AlB2-type TiB2 in P6/mmm was studied in DFT-HSE06, where its volume of the unit cell (Z = 1) equals 25.18 Å³ and its volume per atom equals 8.394 Å³.
AuAg2Sn4 in C2/m was studied in DFT-r2SCAN, where its unit cell volume equals 328.2 Å³ and its number of formula units Z equals 2.
SrGeS2 in Pm was studied in WC, where its conventional cell volume equals 91.33 Å³ and its number of atoms in the cell equals 4.
Li3Ga in Fm-3m was studied in PET-OMat-S (machine-learned potential), where its volume of the conventional unit cell (Z = 4) equals 255.8 Å³.
Hf3Rh2PdAl3 in P-62m was studied in DFT-r2SCAN, where its cell volume equals 152.6 Å³ and its number of atoms in the cell equals 9.
Within DFT-PBE, CuBeS2 in I-42d is found to have a unit-cell volume of 257.4 Å³ and a number of atoms in the cell of 16.
Within DFT-PBEsol, Fe3Ni in Fm-3m is found to have a unit cell volume (Z = 4) of 177.5 Å³.
Within DFT-PBE, GeSi2Sb4 in P21/m is found to have a unit cell volume of 472.8 Å³ and a number of atoms in the cell of 14.
Ti4MoAl3 in P4/mmm was studied in DFT-PBEsol, where its volume of the unit cell equals 125.5 Å³ and its number of atoms in the cell equals 8.
Cu3PS4 in P-43m was studied in DFT-r2SCAN, where its cell volume V equals 137.4 Å³, its number of atoms in the cell equals 8 and its volume per atom equals 17.17 Å³.
Cd5Cu in P4/mmm was studied in optB88-vdW, where its unit-cell volume (6 atoms) equals 123.5 Å³ and its volume per atom equals 20.58 Å³.
Within DFT-HSE06, Hg2Zn5S4Se3 in R3m is found to have a unit cell volume (hexagonal axes, 42 atoms) of 964.1 Å³ and a volume per atom of 22.95 Å³.
Within PBE0+SOC, Sr2SiO4 in Fddd is found to have a unit cell volume (Z = 8) of 846.3 Å³.
Cd2PbGeP4 in I-4 was studied in MS2, where its unit cell volume equals 396.6 Å³ and its number of atoms in the cell equals 16.
Y2IrNi3 in R-3m was studied in rVV10, where its volume of the conventional unit cell (hexagonal axes, 18 atoms) equals 296.0 Å³.
Within vdW-DF2, AgAuO2 in Cmcm is found to have a unit-cell volume of 271.3 Å³ and a number of formula units Z of 4.